{"compound": "monoclinic KCuMnSe3", "space_group": "P21/m, no. 11", "method": "DFT (r2SCAN)", "electrons per atom (filled shells, K 3p)": 6.0, "band centre from the Fermi level (filled shells, K 3p) [eV]": -14.38, "electrons per atom (filled shells, Cu 3d)": 9.7, "band centre from the Fermi level (filled shells, Cu 3d) [eV]": -2.49, "electrons per atom (filled shells, Mn 3d)": 5.3, "band centre from the Fermi level (filled shells, Mn 3d) [eV]": -3.65}
{"compound": "trigonal BaMgCdBi2", "space_group": "P3m1, no. 156", "method": "r2SCAN+rVV10", "electrons per atom (filled shells, Bi 6p)": 4.8, "band centre from the valence band top (filled shells, Bi 6p) [eV]": -2.01}
{"compound": "monoclinic KW6O14(PO4)2", "space_group": "Pm, no. 6", "method": "r2SCAN+U", "electrons per atom (filled shells, K 3p)": 6.0, "band centre from the Fermi level (filled shells, K 3p) [eV]": -14.13, "electrons per atom (filled shells, W 5d)": 3.1, "band centre from the Fermi level (filled shells, W 5d) [eV]": -6.60, "electrons per atom (filled shells, P 3p)": 1.0, "band centre from the Fermi level (filled shells, P 3p) [eV]": -8.25}
{"compound": "rhombohedral KBe2AlF8", "space_group": "R-3m, no. 166", "method": "DFT (r2SCAN)", "electrons per atom (filled shells, K 3p)": 6.0, "band centre from the valence band top (filled shells, K 3p) [eV]": -9.70, "electrons per atom (filled shells, Al 3p)": 0.5, "band centre from the valence band top (filled shells, Al 3p) [eV]": -4.40, "electrons per atom (filled shells, F 2p)": 5.7, "band centre from the valence band top (filled shells, F 2p) [eV]": -2.19}
{"compound": "tetragonal GdCuOS", "space_group": "P4/nmm, no. 129", "method": "DFT (r2SCAN)", "electrons per atom (filled shells, Gd 5d)": 1.3, "band centre from the valence band top (filled shells, Gd 5d) [eV]": -4.19, "electrons per atom (filled shells, Gd 4f)": 7.1, "band centre from the valence band top (filled shells, Gd 4f) [eV]": -4.35, "electrons per atom (filled shells, Cu 3d)": 9.8, "band centre from the valence band top (filled shells, Cu 3d) [eV]": -2.11}
{"compound": "SbP5O15", "space_group": "P21/m", "method": "r2SCAN+rVV10", "electrons per atom (filled shells, Sb 5s)": 0.7, "band centre from the valence band top (filled shells, Sb 5s) [eV]": -12.24, "electrons per atom (filled shells, Sb 5p)": 1.1, "band centre from the valence band top (filled shells, Sb 5p) [eV]": -8.71, "electrons per atom (filled shells, P 3p)": 1.1, "band centre from the valence band top (filled shells, P 3p) [eV]": -6.81}
{"compound": "monoclinic CuIrS2", "space_group": "P2/m, no. 10", "method": "DFT (r2SCAN)", "electrons per atom (filled shells, Cu 3d)": 9.7, "band centre from the valence band top (filled shells, Cu 3d) [eV]": -2.65, "electrons per atom (filled shells, Ir 5d)": 7.6, "band centre from the valence band top (filled shells, Ir 5d) [eV]": -3.39, "electrons per atom (filled shells, S 3p)": 4.5, "band centre from the valence band top (filled shells, S 3p) [eV]": -5.07}
{"compound": "orthorhombic CaLaZn3", "space_group": "Cmcm, no. 63", "method": "DFT (r2SCAN)", "electrons per atom (filled shells, La 5d)": 2.8, "band centre from the Fermi level (filled shells, La 5d) [eV]": -1.76, "electrons per atom (filled shells, La 4f)": 0.2, "band centre from the Fermi level (filled shells, La 4f) [eV]": -1.10, "electrons per atom (filled shells, Zn 3d)": 10, "band centre from the Fermi level (filled shells, Zn 3d) [eV]": -7.24}
{"compound": "monoclinic C12H14Br2I4N2Pb", "space_group": "P21/c, no. 14", "method": "r2SCAN+rVV10", "electrons per atom (filled shells, Pb 6p)": 1.6, "band centre from the valence band top (filled shells, Pb 6p) [eV]": -3.23, "electrons per atom (filled shells, C 2p)": 2.8, "band centre from the valence band top (filled shells, C 2p) [eV]": -5.30, "electrons per atom (filled shells, I 5p)": 5.5, "band centre from the valence band top (filled shells, I 5p) [eV]": -1.29}
{"compound": "orthorhombic YZn2In", "space_group": "Pmma, no. 51", "method": "DFT (r2SCAN)", "electrons per atom (filled shells, In 5p)": 2.7, "band centre from the Fermi level (filled shells, In 5p) [eV]": -2.94}
{"compound": "tetragonal La2SF4", "space_group": "P42/mnm, no. 136", "method": "DFT (r2SCAN)", "electrons per atom (filled shells, La 5d)": 1.1, "band centre from the valence band top (filled shells, La 5d) [eV]": -3.41, "electrons per atom (filled shells, La 4f)": 0.2, "band centre from the valence band top (filled shells, La 4f) [eV]": -2.63, "electrons per atom (filled shells, S 3p)": 4.7, "band centre from the valence band top (filled shells, S 3p) [eV]": -0.65}
{"compound": "cubic La4IrGa12", "space_group": "Im-3m, no. 229", "method": "DFT (r2SCAN)", "electrons per atom (filled shells, La 5d)": 2.5, "band centre from the Fermi level (filled shells, La 5d) [eV]": -2.48, "electrons per atom (filled shells, La 4f)": 0.2, "band centre from the Fermi level (filled shells, La 4f) [eV]": -1.44, "electrons per atom (filled shells, Ir 5d)": 8.0, "band centre from the Fermi level (filled shells, Ir 5d) [eV]": -2.59}
{"compound": "orthorhombic Cu17Mg7O24", "space_group": "Pmm2, no. 25", "method": "r2SCAN+U", "electrons per atom (filled shells, Cu 3d)": 9.2, "band centre from the valence band top (filled shells, Cu 3d) [eV]": -3.79, "electrons per atom (filled shells, O 2p)": 5.3, "band centre from the valence band top (filled shells, O 2p) [eV]": -3.38}
{"compound": "monoclinic RuPdAs6", "space_group": "C2/m, no. 12", "method": "DFT (r2SCAN)", "electrons per atom (filled shells, As 4p)": 3.3, "band centre from the Fermi level (filled shells, As 4p) [eV]": -3.76}
{"compound": "orthorhombic ScPt2Ga", "space_group": "Cmcm, no. 63", "method": "DFT (r2SCAN)", "electrons per atom (filled shells, Sc 3d)": 1.8, "band centre from the Fermi level (filled shells, Sc 3d) [eV]": -2.63, "electrons per atom (filled shells, Pt 5d)": 9.0, "band centre from the Fermi level (filled shells, Pt 5d) [eV]": -3.43, "electrons per atom (filled shells, Ga 4s)": 1.3, "band centre from the Fermi level (filled shells, Ga 4s) [eV]": -7.03}
{"compound": "tetragonal TiFeIn5", "space_group": "P4/mmm, no. 123", "method": "DFT (r2SCAN)", "electrons per atom (filled shells, In 5p)": 2.1, "band centre from the Fermi level (filled shells, In 5p) [eV]": -3.87}
{"compound": "orthorhombic BaAuScTe3", "space_group": "Pnma, no. 62", "method": "r2SCAN+rVV10", "electrons per atom (filled shells, Te 5s)": 1.8, "band centre from the valence band top (filled shells, Te 5s) [eV]": -11.30, "electrons per atom (filled shells, Te 5p)": 4.9, "band centre from the valence band top (filled shells, Te 5p) [eV]": -2.80}
{"compound": "C17H23Cl2N3O2Zn", "space_group": "P1", "method": "r2SCAN+rVV10", "electrons per atom (filled shells, N 2p)": 3.7, "band centre from the valence band top (filled shells, N 2p) [eV]": -3.85, "electrons per atom (filled shells, H 1s)": 0.7, "band centre from the valence band top (filled shells, H 1s) [eV]": -4.80, "electrons per atom (filled shells, Zn 3d)": 10, "band centre from the valence band top (filled shells, Zn 3d) [eV]": -4.45}
{"compound": "Ti5Zn2Sn", "space_group": "I4/mmm", "method": "DFT (r2SCAN)", "electrons per atom (filled shells, Sn 5p)": 3.3, "band centre from the Fermi level (filled shells, Sn 5p) [eV]": -3.19}
{"compound": "monoclinic IrGe2", "space_group": "C2/m, no. 12", "method": "DFT (r2SCAN)", "electrons per atom (filled shells, Ir 5d)": 8.0, "band centre from the Fermi level (filled shells, Ir 5d) [eV]": -3.51, "electrons per atom (filled shells, Ge 4s)": 1.4, "band centre from the Fermi level (filled shells, Ge 4s) [eV]": -8.92, "electrons per atom (filled shells, Ge 4p)": 2.6, "band centre from the Fermi level (filled shells, Ge 4p) [eV]": -4.35}
{"compound": "triclinic Ni2Mn3V(PO4)6", "space_group": "P1, no. 1", "method": "r2SCAN+U", "electrons per atom (filled shells, P 3p)": 1.0, "band centre from the valence band top (filled shells, P 3p) [eV]": -6.04, "electrons per atom (filled shells, O 2p)": 5.0, "band centre from the valence band top (filled shells, O 2p) [eV]": -3.86}
{"compound": "rhombohedral Y2CBr2", "space_group": "R-3m, no. 166", "method": "r2SCAN+rVV10", "electrons per atom (filled shells, Y 4d)": 1.8, "electrons per atom (filled shells, C 2p)": 3.5, "band centre from the valence band top (filled shells, C 2p) [eV]": -0.55, "electrons per atom (filled shells, Br 4p)": 5.3, "band centre from the valence band top (filled shells, Br 4p) [eV]": -3.20}
{"compound": "Sr4RhPd", "space_group": "C2/c", "method": "DFT (r2SCAN)", "electrons per atom (filled shells, Rh 4d)": 9.0, "band centre from the Fermi level (filled shells, Rh 4d) [eV]": -1.61, "electrons per atom (filled shells, Pd 4d)": 9.7, "band centre from the Fermi level (filled shells, Pd 4d) [eV]": -2.63}
{"compound": "monoclinic RbBeInF6", "space_group": "P21/m, no. 11", "method": "DFT (r2SCAN)", "electrons per atom (filled shells, F 2p)": 5.6, "band centre from the valence band top (filled shells, F 2p) [eV]": -1.39}